Crystal  Theory  Remark  Result
rhombohedral Al$_2$O$_3$ (11$\bar{2}$3) with an orthorhombic HfSi$_2$ (010) overlayer  r²SCAN+rVV10  this method failed a lab check: work of separation  work of separation 2.12 J/m²
P63/mmc LiNbO2(0001) on R-3m SrZrN2(10-14)  r²SCAN+rVV10  -  work of separation 1.56 J/m²; closest atomic contact across the interface 1.90 Å; interfacial dipole shift -1.21 eV
tetragonal Mo$_5$Si$_3$ (101) with a cubic ScPd$_3$ (111) overlayer  r²SCAN+rVV10  -  work of separation 3.83 J/m²; closest atomic contact across the interface 2.41 Å; interfacial contact potential 0.01 eV
orthorhombic CaMnO$_3$ (100) with a hexagonal NiAs (10$\bar{1}$0) overlayer  r²SCAN+rVV10  this method failed a lab check: work of separation  work of separation 1.50 J/m²
tetragonal ZnSnSb$_2$ (110) with a cubic ErMg (110) overlayer  r²SCAN+rVV10  this method failed a lab check: work of separation  work of separation 1.87 J/m²
Re (0001) on MoN (10$\bar{1}$0)  r²SCAN+rVV10  -  work of separation 3.77 J/m²; W$_{adh}$ (upper limit 2 × metal surface energy) 3.77 J/m²; wetting angle θ 79.8 °; metal–substrate distance 1.63 Å
Fd-3m LaPt2(111) on R-3m KLaTe2(0001)  r²SCAN+rVV10  this method failed a lab check: work of separation  work of separation 0.93 J/m²
hexagonal PtSn (10$\bar{1}$0) with a tetragonal W$_2$B (001) overlayer  r²SCAN+rVV10  -  work of separation 3.09 J/m²; closest atomic contact across the interface 2.58 Å; interfacial contact potential 0.677 eV
Ia-3 Lu2O3(110) on P-4m2 AlInP2(112) [zincblende (110)]  r²SCAN+rVV10  -  work of separation 0.963 J/m²; closest atomic contact across the interface 1.78 Å; interfacial dipole shift -1.69 eV
Pm-3m LaPd3(111) on I4/mcm Zr2Ni(110)  r²SCAN+rVV10  -  work of separation 3.11 J/m²; closest atomic contact across the interface 2.73 Å; interfacial contact potential 0.22 eV
Pm-3m NbIr3(100) on Fm-3m Au(111), fit 2  r²SCAN+rVV10  -  work of separation 3.79 J/m²; closest atomic contact across the interface 2.82 Å; interfacial contact potential -0.175 eV
Au (001) on LiTaO$_3$ (10$\bar{1}$0)  r²SCAN+rVV10  this method failed a lab check: a work of adhesion's change between two substrates  work of separation 0.640 J/m²; W$_{adh}$ (upper limit 2 × metal surface energy) 0.638 J/m²; wetting angle θ 123 °
tetragonal ZnGa$_2$Te$_4$ (001) with an orthorhombic FeSe$_2$ (101) overlayer, coincidence cell 3  r²SCAN+rVV10  -  work of separation 0.856 J/m²; closest atomic contact across the interface 2.53 Å; interfacial dipole shift 0.265 eV
CoAl(110) on ReB2(10−10) (rhenium diboride structure)  r²SCAN+rVV10  -  work of separation 4.34 J/m²; W$_{adh}$ (upper limit 2 × metal surface energy) 4.34 J/m²; wetting angle θ 51 °; metal–substrate distance 1.85 Å
rhombohedral MgTiO$_3$ (10$\bar{1}$4) with a cubic InP (110) overlayer  r²SCAN+rVV10  -  work of separation 0.70 J/m²; closest atomic contact across the interface 2.16 Å; interfacial dipole shift 0.35 eV
cubic InP (110) with a cubic RbGeI$_3$ (110) overlayer  r²SCAN+rVV10  -  work of separation 0.297 J/m²; closest atomic contact across the interface 3.08 Å; interfacial dipole shift -0.621 eV